DFT results

[DFT-r2SCAN] GeIrO6Tl (space group P-31c, #163): size of the spin moment per iridium atom with spin-orbit interaction included = 0.66 μB
[r²SCAN+U+rVV10] cesium thallium tungsten chloride Cs2TlWCl6 (space group Fm-3m, #225): size of the spin moment per tungsten atom with spin-orbit interaction included = 1.87 μB
[r²SCAN+rVV10] indium plutonium bromide InPuBr4 (space group C2/c, #15): size of the spin moment per plutonium atom with spin-orbit interaction included = 4.62 μB, net spin magnetisation including spin-orbit coupling = 4.86 μB per formula unit
[r²SCAN+rVV10] potassium lithium uranium selenide KLiUSe3 (space group Cmcm, #63): size of the spin moment per uranium atom with spin-orbit interaction included = 1.88 μB, net spin magnetisation including spin-orbit coupling = 1.89 μB per formula unit
[r²SCAN+U+rVV10] Br6HMoTl (space group C2, #5): size of the spin moment per thallium atom with spin-orbit interaction included = 0.19 μB, size of the spin moment per molybdenum atom with spin-orbit interaction included = 2.20 μB
[DFT-r2SCAN] LiYb2Pt2 intermetallic (space group Immm, #71): size of the spin moment per ytterbium atom with spin-orbit interaction included = 0.18 μB
[DFT-r2SCAN] Y2FeIr3 intermetallic (space group R-3m, #166): size of the spin moment per iron atom with spin-orbit interaction included = 2.93 μB
[DFT-r2SCAN] VPt12In3 intermetallic (space group P4/mmm, #123): size of the spin moment per vanadium atom with spin-orbit interaction included = 1.27 μB, net spin magnetisation including spin-orbit coupling = 0.86 μB per formula unit
[r²SCAN+rVV10] KNpTe2 (space group R-3m): size of the spin moment per neptunium atom with spin-orbit interaction included = 3.72 μB, net spin magnetisation including spin-orbit coupling = 3.88 μB per formula unit
[r²SCAN+rVV10] TlCu(SO4)(OH) (space group P21/m): size of the spin moment per copper atom with spin-orbit interaction included = 0.70 μB
[DFT-r2SCAN] UPt intermetallic (space group Cmcm, #63): size of the spin moment per uranium atom with spin-orbit interaction included = 2.08 μB
[r²SCAN+rVV10] zinc neptunium iodide Zn2NpI8 (space group C2/m, #12): size of the spin moment per neptunium atom with spin-orbit interaction included = 3.05 μB